Q: What does PBEsol give for ZnMgO2 (space group R-3m)?
A: The volume of the conventional unit cell (hexagonal axes) is 114.5 Å³ and the number of formula units Z is 3.

Q: What does r²SCAN+U+rVV10 give for V(OH)2 (space group P-3m1)?
A: The volume of the unit cell is 40.85 Å³ and the number of formula units Z is 1.

Task: estimate the OFR2 result for Sc2NbB6 (space group P6/mmm).
Answer: volume of the conventional unit cell (9 atoms) 86.33 Å³

Q: What does PBEsol give for ScBN2 (space group P3m1)?
A: The volume of the unit cell (Z = 1) is 39.84 Å³.